crystal, space group, theory, result
orthorhombic PbSn₂S₂Se, Cmc2₁, HSE06, unit cell volume 673.3 Å³; number of atoms in the cell 24
monoclinic Zn₃Al₂S₆, C2, HSE06, unit cell volume 454.3 Å³; number of atoms in the cell 22; volume per atom 20.65 Å³